compound; space group; theory; remark; result
chromium molybdenum nitride (CrMoN2); P-3m1; DFT (LDA); doubtful; "unit-cell volume (4 atoms) 34.90 Å³; volume per atom 8.724 Å³"
CrFe2Rh9; P4/mmm; DFT (r2SCAN); -; "conventional cell volume (Z = 1) 162.0 Å³; volume per atom 13.50 Å³"
Cs2NaCmF6; Fm-3m; DFT (r2SCAN); -; "cell volume V 770.0 Å³; number of atoms in the cell 40"
Mo2H; P-31m; DFT-PBEsol; -; "volume of the unit cell 99.00 Å³; number of formula units Z 3; volume per atom 11.00 Å³"